Calculated properties

Compound & Space group & Case & Method & Remark & Specific surface energy [J/m²] \\
\hline
strontium iridium arsenide SrIrAs₂ & Cmcm & (131) facet & r²SCAN & - & 0.76 \\
intermetallic W₄Pt₅Cu(110) slab & P4/mmm & 7.7 Å thick & HSE06 & doubtful: it includes the strain energy of another functional's geometry & 2.73 \\